Simulation summary

formula & symmetry & system & functional & result & experiment \\
\hline
bismuth(III) bromide & No. 167 & - & the Wannier-Mott model (on r²SCAN's masses and permittivity) & Wannier-Mott exciton radius 14.0 Å; Wannier–Mott exciton Rydberg energy Ry* 0.088 eV & - \\
2H-SiC & P63mc & +0.8% biaxial strain in the (0001) plane & PBEsol0 & theoretical energy gap 3.96 eV & unstrained SiC (2H, P63mc): band gap = 3.2 eV \\